Calculations on chalcopyrite Ga0.5Al0.5P with r2SCAN+D4 yield a cell volume of 323.3 Å³, a number of atoms in the cell of 16 and a volume per atom of 20.21 Å³.

Calculations on Y2TaS5 (Pnnm) with r2SCAN+rVV10 yield a cell volume V (Z = 4) of 636.2 Å³ and a volume per atom of 19.88 Å³.

Calculations on Sn2Ge2SeTe3 (Cm, monoclinic) with GGA-PBE yield a volume of the unit cell of 473.7 Å³ and a number of formula units Z of 2.

With HSE, we obtain for Zr4PdAg (Cmmm, orthorhombic) a conventional cell volume of 248.1 Å³ and a number of formula units Z of 2.

With PET-OMat-S (machine-learned potential), we obtain for CsCl-type SrCd a cell volume (Z = 1) of 67.60 Å³.

Calculations on bcc Fe (Im-3m) with optB88-vdW yield a conventional cell volume (2 atoms) of 22.55 Å³.

With r2SCAN+rVV10, we obtain for NaSrInBr6 (P-31c, trigonal) a cell volume V of 578.9 Å³ and a number of formula units Z of 2.

Calculations on Cu5InF8 (C2/m, monoclinic) with HSE yield a cell volume of 426.9 Å³ and a number of atoms in the cell of 28.

Calculations on Sc5Fe2Cu (I4/mcm, tetragonal) with r²SCAN yield a unit cell volume of 621.8 Å³, a number of atoms in the cell of 32 and a volume per atom of 19.43 Å³.

Calculations on Sc2Ti4O11 (C2/m, monoclinic) with optPBE-vdW yield a conventional cell volume (Z = 2) of 413.5 Å³.

Calculations on Ag3Cr2F12 (C2/m) with r2SCAN+U yield a cell volume V of 688.8 Å³ and a number of formula units Z of 2.

Calculations on Sc4O3SeS2 (C2) with r²SCAN yield a unit-cell volume (20 atoms) of 326.5 Å³.